Simulation summary

Within DFT-LDA, monoclinic Se2 Te2 V1 Zr1 (No. 6) (remark: another spin order may be lower) is found to have a total magnetic moment of 1.06 μB per formula unit.
Sr3ZrFeRuO9 (P3m1) was studied in mBEEF (remark: another spin order may be lower), where its total magnetic moment equals 4.00 μB per formula unit.
trigonal S2 Se1 Te1 V2 (No. 156) was studied in rev-vdW-DF2 (remark: another spin order may be lower), where its total magnetic moment equals 1.53 μB per formula unit.
Within LDA+U, Pb2FeO2F2 (I4/mmm) (remark: another spin order may be lower) is found to have a total magnetic moment of 4.00 μB per formula unit.
Within DFT (r2SCAN), tetragonal Mg2 Sn2 Sr1 (No. 139) is found to have a total magnetic moment of 0.00 μB per formula unit.
Within DFT (r2SCAN), trigonal Au1 Ni1 Sn2 (No. 164) is found to have a total magnetic moment of 0.00 μB per formula unit.
cubic thallium monosulfide (TlS) (No. 225) was studied in DFT (r2SCAN), where its total magnetic moment equals 0.00 μB per formula unit.
Within hybrid DFT (HSE06), trigonal Cd2 S1 Se1 (No. 156) is found to have a total magnetic moment of 0.00 μB per formula unit.
Within DFT (r2SCAN), hexagonal La3 O5 Rb1 (No. 186) is found to have a total magnetic moment of 0.00 μB per formula unit.
Ba2GdNbO6 (I4/m) was studied in r2SCAN+rVV10, where its total magnetic moment equals 7.0 μB per formula unit.
Within DFT (r2SCAN), tetragonal Mg2 N3 Nb1 (No. 131) (remark: the magnetic order is undecided) is found to have a total magnetic moment of 0.54 μB per formula unit.
tetragonal F4 Mn1 Na1 (No. 109) was studied in DFT (r2SCAN), where its total magnetic moment equals 4.00 μB per formula unit.